{"formula": "LaYSc2O6", "sg": "P42mc", "xc": "DFT-r2SCAN", "cell volume V (Z = 4) [Å³]": 514.4}
{"formula": "NbW3", "sg": "P4/mmm, No. 123", "xc": "HISS", "cell volume V (4 atoms) [Å³]": 64.47, "volume per atom [Å³]": 16.12}
{"formula": "LiSe3S5", "sg": "P1, No. 1", "xc": "DFT (LDA)", "cell volume V [Å³]": 183.4, "number of atoms in the cell": 9}
{"formula": "GaAlPSb", "sg": "R3m, No. 160", "xc": "DFT-PBE", "cell volume V (hexagonal axes, 12 atoms) [Å³]": 301.5, "volume per atom [Å³]": 25.13}
{"formula": "Sc2AlGaO6", "sg": "R3, No. 146", "xc": "DFT (LDA)", "cell volume V (hexagonal axes) [Å³]": 297.7, "number of formula units Z": 3}
{"formula": "HgZn2S2Te", "sg": "P3m1, No. 156", "xc": "DFT-HSE06", "cell volume V (Z = 2) [Å³]": 296.7}
{"formula": "hafnium(IV) telluride", "sg": "Fd-3m, No. 227", "xc": "r²SCAN+rVV10", "cell volume V (Z = 16) [Å³]": 1492, "volume per atom [Å³]": 31.09}
{"formula": "RhPtCuAl", "sg": "F-43m", "xc": "DFT-PBEsol", "cell volume V (16 atoms) [Å³]": 220.5, "volume per atom [Å³]": 13.78}
{"formula": "Zr3Te2", "sg": "I4/mmm", "xc": "rev-vdW-DF2", "cell volume V (Z = 2) [Å³]": 251.2}
{"formula": "Se4SCl2", "sg": "C2, No. 5", "xc": "r²SCAN+rVV10", "cell volume V [Å³]": 378.6, "number of formula units Z": 2}
{"formula": "Rb3TaS4", "sg": "Pnma, No. 62", "xc": "r²SCAN+rVV10", "cell volume V (32 atoms) [Å³]": 1007}
{"formula": "KSnBi", "sg": "P63mc", "xc": "r²SCAN+rVV10", "cell volume V [Å³]": 226.5, "number of atoms in the cell": 6, "volume per atom [Å³]": 37.75}